Simulation summary

## Bi2AgS3Cl (space group P2_1/m, No. 11)
r2SCAN results
position of the strongest infrared absorption band: 87 cm-1
highest infrared intensity among the vibrational modes: 1237 km/mol
infrared intensity sum: 4023 km/mol
highest polar LO phonon frequency: 307 cm-1

## potassium octahydrotriborate (KB3H8) (space group Cmcm, No. 63)
r2SCAN results
position of the strongest infrared absorption band: 2523 cm-1
highest infrared intensity among the vibrational modes: 532 km/mol
infrared intensity sum: 2495 km/mol
highest polar LO phonon frequency: 2571 cm-1

## BaZnCl4 (space group Pbcn)
r2SCAN+rVV10 and r2SCAN results
position of the strongest infrared absorption band: 177 cm-1
highest infrared intensity among the vibrational modes: 140 km/mol
infrared intensity sum: 839 km/mol
highest polar LO phonon frequency: 319 cm-1

## half-Heusler CoHfSb
r2SCAN results
position of the strongest infrared absorption band: 236 cm-1
highest infrared intensity among the vibrational modes: 1404 km/mol
infrared intensity sum: 1435 km/mol
highest polar LO phonon frequency: 287 cm-1

## magnesium indium telluride (MgIn2Te4) (space group I-4, No. 82)
r2SCAN+rVV10 and r2SCAN results
position of the strongest infrared absorption band: 236 cm-1
highest infrared intensity among the vibrational modes: 425 km/mol
infrared intensity sum: 1208 km/mol
highest polar LO phonon frequency: 272 cm-1

## Al2GeO4(OH)2 (space group C2/c)
r2SCAN results
position of the strongest infrared absorption band: 3703 cm-1
highest infrared intensity among the vibrational modes: 1453 km/mol
infrared intensity sum: 8452 km/mol
highest polar LO phonon frequency: 3738 cm-1

## LaSiTe3 (space group P2_1/c, No. 14)
r2SCAN+rVV10 and r2SCAN results
position of the strongest infrared absorption band: 134 cm-1
highest infrared intensity among the vibrational modes: 156 km/mol
infrared intensity sum: 995 km/mol
highest polar LO phonon frequency: 386 cm-1

## Au2BaS2 (space group I4_1/amd, No. 141)
r2SCAN+rVV10 and r2SCAN results
position of the strongest infrared absorption band: 339 cm-1
highest infrared intensity among the vibrational modes: 239 km/mol
infrared intensity sum: 725 km/mol
highest polar LO phonon frequency: 362 cm-1

## MgSr4Si2N6 (space group Fddd, No. 70)
r2SCAN results
position of the strongest infrared absorption band: 843 cm-1
highest infrared intensity among the vibrational modes: 2457 km/mol
infrared intensity sum: 12373 km/mol
highest polar LO phonon frequency: 927 cm-1

## gamma-lithium iron(III) oxide
r2SCAN+U and HSE06 results
position of the strongest infrared absorption band: 295 cm-1
highest infrared intensity among the vibrational modes: 1457 km/mol
infrared intensity sum: 3646 km/mol
highest polar LO phonon frequency: 704 cm-1

## Hf5Ba6S16 (space group I4/mmm, No. 139)
r2SCAN+rVV10 and r2SCAN results
position of the strongest infrared absorption band: 80 cm-1
highest infrared intensity among the vibrational modes: 7122 km/mol
infrared intensity sum: 25390 km/mol
highest polar LO phonon frequency: 422 cm-1

## GaPSe2S2 (space group P222, No. 16)
r2SCAN+rVV10 and r2SCAN results
position of the strongest infrared absorption band: 264 cm-1
highest infrared intensity among the vibrational modes: 289 km/mol
infrared intensity sum: 1491 km/mol
highest polar LO phonon frequency: 562 cm-1

## ScAlSe3 (space group Ama2)
r2SCAN+rVV10 and r2SCAN results
position of the strongest infrared absorption band: 204 cm-1
highest infrared intensity among the vibrational modes: 531 km/mol
infrared intensity sum: 2030 km/mol
highest polar LO phonon frequency: 434 cm-1

## La3BO3N2 (space group Pnma, No. 62)
r2SCAN results
position of the strongest infrared absorption band: 1125 cm-1
highest infrared intensity among the vibrational modes: 1863 km/mol
infrared intensity sum: 9978 km/mol
highest polar LO phonon frequency: 1191 cm-1

## Y2VO8As (space group I-4m2, No. 119)
r2SCAN results
position of the strongest infrared absorption band: 791 cm-1
highest infrared intensity among the vibrational modes: 3891 km/mol
infrared intensity sum: 9888 km/mol
highest polar LO phonon frequency: 953 cm-1

## Ca3HfSi2O9 (space group P21/c)
r2SCAN results
position of the strongest infrared absorption band: 921 cm-1
highest infrared intensity among the vibrational modes: 679 km/mol
infrared intensity sum: 11067 km/mol
highest polar LO phonon frequency: 1092 cm-1